Computed values

Within r²SCAN, a Ga2Ag2Se3S(110) slab (#5) (Ag termination above Se and, on the other side, Se termination above Ga and Se) is found to have an average surface energy of 0.37 J/m^2 and a mean surface stress (f_xx + f_yy)/2 (tension positive) of 0.0 N/m.